Calculated properties

## In2GeTe [I-42d]
r2SCAN results
lattice thermal conductivity along a at 300 K by the Boltzmann equation in r2SCAN: 5.70 W/(m K)
lattice thermal conductivity along b at 300 K by the Boltzmann equation in r2SCAN: 5.70 W/(m K)
lattice thermal conductivity along c at 300 K by the Boltzmann equation in r2SCAN: 5.15 W/(m K)
free path beyond which half of the heat is carried at 300 K by the Boltzmann equation in r2SCAN: 100.7 nm
mean lattice thermal conductivity with one isotope of each element at 300 K by the Boltzmann equation in r2SCAN: 5.58 W/(m K)
share of the heat-carrying phonons' scattering that is by four-phonon collisions at 300 K by the Boltzmann equation in r2SCAN: 20.0 %